Compound, Symmetry, Method, Calculated least direct gap [eV], Calculated band gap with spin-orbit coupling [eV]
Be5Sb2Te4, "Pnma, no. 62", HSE, 1.53, 0.78